First-principles data

double perovskite Gd2MgIrO6 was studied in r²SCAN (remark: Some of its fitted couplings may be false, so none of these values can be relied on), where its avg. spin mag. moment per Gd (own + induced) equals 7 μ_B and its avg. spin mag. moment per Ir (own + induced) equals 1 μ_B.
Within r²SCAN, CrVS4 [P-6m2, no. 187] is found to have an avg. spin mag. moment per Cr (own + induced) of 1.19 μ_B and an avg. spin mag. moment per V (own + induced) of 1 μ_B.
PdTiTeO6 [P-31c] was studied in r²SCAN, where its avg. spin mag. moment per Pd (own + induced) equals 1.93 μ_B.
Within r2SCAN+rVV10, C26H36CoN2O14 [P-1, no. 2] is found to have an avg. spin mag. moment per Co (own + induced) of 3 μ_B.
Mn(SeO4)2 [C2/m, no. 12] was studied in r2SCAN+rVV10, where its avg. spin mag. moment per Mn (own + induced) equals 3 μ_B.
Y4NiCr3O12 [P-1, no. 2] was studied in r2SCAN+U, where its avg. spin mag. moment per Ni (own + induced) equals 2 μ_B.
Ba3Co2RuO9 [Cm] was studied in r²SCAN, where its avg. spin mag. moment per Ru (own + induced) equals 2.8 μ_B.
Within r²SCAN, ZnRuTeO6 [P42nm, no. 102] is found to have an avg. spin mag. moment per Ru (own + induced) of 2 μ_B.
Within r²SCAN, Li2NbVS4 [P-6m2, no. 187] is found to have an avg. spin mag. moment per V (own + induced) of 1.11 μ_B.
Tl2VCl6 [I4/mmm, no. 139] was studied in r2SCAN+U+rVV10, where its avg. spin mag. moment per V (own + induced) equals 1 μ_B.
Within r²SCAN, Sr2BiFeO5 [Cmc21, no. 36] is found to have an avg. spin mag. moment per Fe (own + induced) of 4.81 μ_B.
Within r2SCAN+U, FeSnF6 [P-1] is found to have an avg. spin mag. moment per Fe (own + induced) of 4 μ_B.
Within r²SCAN, Na3Mn2InS6 [P-1] is found to have an avg. spin mag. moment per Mn (own + induced) of 3.95 μ_B.
Sr4CaFe2O6S2 [P-4m2, no. 115] was studied in r²SCAN, where its avg. spin mag. moment per Fe (own + induced) equals 4.9 μ_B.
FeSc2SnO6 [P1, no. 1] was studied in r2SCAN+U, where its avg. spin mag. moment per Fe (own + induced) equals 4 μ_B.
Ra2NbMoO6 [Fm-3m, no. 225] was studied in r²SCAN, where its avg. spin mag. moment per Mo (own + induced) equals 2.8 μ_B.
ScTiCo4 [F-43m] was studied in r²SCAN, where its avg. spin mag. moment per Co (own + induced) equals 0.98 μ_B.
Within r2SCAN+U, FePdSbO6 [P-31c, no. 163] is found to have an avg. spin mag. moment per Fe (own + induced) of 5 μ_B.
Within r2SCAN+U+rVV10, K2MnBr5 [I4mm] is found to have an avg. spin mag. moment per Mn (own + induced) of 4 μ_B.
VCrRhIr [Pmmm] was studied in r²SCAN, where its avg. spin mag. moment per Cr (own + induced) equals 2.02 μ_B.
SnVO(PO4) [P-1, no. 2] was studied in r2SCAN+U, where its avg. spin mag. moment per V (own + induced) equals 2 μ_B.
Within r2SCAN+U, FrMnAlF6 [Imma] is found to have an avg. spin mag. moment per Mn (own + induced) of 5 μ_B.
ZnInMoO4 [Imma, no. 74] was studied in r²SCAN, where its avg. spin mag. moment per Mo (own + induced) equals 2.73 μ_B.
Within r2SCAN+U, BiCuIrO6 [Pc, no. 7] is found to have an avg. spin mag. moment per Cu (own + induced) of 1 μ_B and an avg. spin mag. moment per Ir (own + induced) of 2 μ_B.